Computed values

crystal	functional	valence offset (film less substrate) [eV]	conduction offset (film less substrate) [eV]
film of cubic AlAs(110) on monoclinic Ta<sub>2</sub>O<sub>5</sub>(100)	r2SCAN+rVV10 with HSE06 band edges	3.48	0.77